Ca1 Cd2 Se5 Zn2 (R3m) was studied in PET-OMAD-S (machine-learned potential), where its cell volume (hexagonal axes) equals 804.6 Å³ and its number of formula units Z equals 3.
Within PET-MAD-S 1.6 (machine-learned potential), Bi4 In6 P1 Sb1 (P3m1) is found to have a conventional cell volume of 427.0 Å³ and a number of formula units Z of 1.
Within DFT (r2SCAN), Li1 Mo2 O8 Y1 (P-1) is found to have a cell volume V (24 atoms) of 302.4 Å³ and a volume per atom of 12.60 Å³.
Within PET-OMAD-S (machine-learned potential), Sb2 Sr1 Zn2 (P-3m1) is found to have a volume of the conventional unit cell of 131.7 Å³, a number of atoms in the cell of 5 and a volume per atom of 26.33 Å³.
Within r2SCAN+rVV10, MgZr(PO4)2·4H2O (P-1) is found to have a cell volume V (Z = 2) of 458.9 Å³.
N4 Si3 (C2/m) was studied in DFT (r2SCAN), where its cell volume V equals 672.0 Å³, its number of formula units Z equals 8 and its volume per atom equals 12.00 Å³.
Within PET-MAD-S 1.6 (machine-learned potential), Ag1 Cl2 Li1 (Pmmn) is found to have a cell volume V (8 atoms) of 155.2 Å³.
Within DFT (r2SCAN), Ag1 Gd1 Mg8 (P21/m) is found to have a unit cell volume of 457.4 Å³ and a number of atoms in the cell of 20.
Au3 Cu6 Ga1 (P21/m) was studied in DFT (r2SCAN), where its conventional cell volume (Z = 2) equals 274.0 Å³.
Within r2SCAN+rVV10, As2 S3 (Pmn21) is found to have a conventional cell volume (Z = 2) of 262.7 Å³.
Cd3 Ta1 (Pm-3m) was studied in DFT-PBE, where its unit cell volume (Z = 1) equals 79.46 Å³.
Within DFT (r2SCAN), YBi3O4S2 (Pm) is found to have a cell volume V of 175.5 Å³ and a number of atoms in the cell of 10.
Within revPBE, Hg1 Li3 (Fm-3m) is found to have a volume of the conventional unit cell (Z = 4) of 271.1 Å³ and a volume per atom of 16.95 Å³.
Hf2 Nb2 O13 Sn4 (P1) was studied in DFT (r2SCAN), where its unit cell volume equals 311.0 Å³ and its number of atoms in the cell equals 21.
Within DFT-PBE, Os4 Rh1 Ta4 (I4/mmm) is found to have a volume of the conventional unit cell (Z = 2) of 287.8 Å³ and a volume per atom of 15.99 Å³.
Within PET-OMAD-S (machine-learned potential), Ba1 Cu1 P1 (P-6m2) is found to have a unit cell volume of 67.43 Å³ and a number of atoms in the cell of 3.
Within PET-OMAD-S (machine-learned potential), wurtzite BN is found to have a cell volume (Z = 2) of 23.50 Å³ and a volume per atom of 5.874 Å³.
Ru2Cu7Al3 (I-4m2) was studied in DFT-PBEsol, where its cell volume V (Z = 2) equals 296.3 Å³ and its volume per atom equals 12.35 Å³.
Within optB88-vdW, B32 NaIn is found to have a volume of the conventional unit cell (Z = 8) of 413.7 Å³.
Within DFT (r2SCAN), Be1 O1 (I4/m) is found to have a conventional cell volume (16 atoms) of 127.2 Å³ and a volume per atom of 7.950 Å³.
Within MACE-MPA-0 (machine-learned potential), Al4 N2 P1 Sb1 (P-4m2) is found to have a volume of the conventional unit cell (Z = 1) of 130.4 Å³.
La2CoO4 (P42/ncm) was studied in hybrid DFT (HSE06), where its unit cell volume equals 388.6 Å³ and its number of atoms in the cell equals 28.
Within r2SCAN+rVV10, Ta9 W1 (Cmmm) is found to have a unit cell volume of 1082 Å³ and a number of atoms in the cell of 60.
Fe1 Ni4 S8 (R-3m) was studied in DFT-PBE (remark: doubtful), where its volume of the unit cell (hexagonal axes, Z = 3) equals 659.6 Å³ and its volume per atom equals 16.91 Å³.
Within PET-MAD-S 1.6 (machine-learned potential), O1 S1 Zr1 (P-4m2) (remark: doubtful: it relaxed to a cell whose proportions differ from the given one's by over 8%) is found to have a volume of the conventional unit cell of 121.8 Å³ and a number of atoms in the cell of 6.
Al1 O4 Ta1 (P21/c) was studied in DFT (r2SCAN), where its unit-cell volume (24 atoms) equals 242.3 Å³.
Within r2SCAN0, Sn8Ge7TaF48 (Fmmm) is found to have a unit cell volume of 4687 Å³ and a number of formula units Z of 4.
Within DFT-PBE, NaBiSTe (Pmm2) is found to have a cell volume of 342.7 Å³ and a number of atoms in the cell of 12.
Within PET-OMat-S (machine-learned potential), Ba1 Bi2 Ca2 (P-3m1) is found to have a volume of the conventional unit cell of 208.2 Å³, a number of atoms in the cell of 5 and a volume per atom of 41.64 Å³.
Within PET-OMat-S (machine-learned potential), La2 Ni1 O4 (Fmmm) is found to have a volume of the unit cell (Z = 4) of 410.6 Å³ and a volume per atom of 14.67 Å³.
Within DFT-PBEsol, Os1 Pb1 (P213) is found to have a unit cell volume (8 atoms) of 148.7 Å³ and a volume per atom of 18.59 Å³.
Within r2SCAN+rVV10, Cs2 Rb2 S3 Te3 (P1) is found to have a cell volume (10 atoms) of 361.1 Å³ and a volume per atom of 36.11 Å³.